We ran r2SCAN+U on monoclinic Co1 Mo11 O48 Sr12 in #5 and found that its conventional cell volume is 2098 Å³ and its number of formula units Z is 2.
When tetragonal Ca1 Sr4 Zn1 in #123 is calculated with optPBE-vdW, the unit-cell volume is 260.0 Å³, the number of atoms in the cell is 6 and the volume per atom is 43.34 Å³.
We ran MACE-MPA-0 (machine-learned potential) on orthorhombic F5 Ga1 Hg1 in #71 and found that its unit cell volume is 215.5 Å³, its number of atoms in the cell is 14 and its volume per atom is 15.39 Å³.
When monoclinic ordered Sn0.5Ge0.25Si0.25 in #8 is calculated with GFN1-xTB (tight binding), the unit cell volume is 666.5 Å³ and the number of atoms in the cell is 24.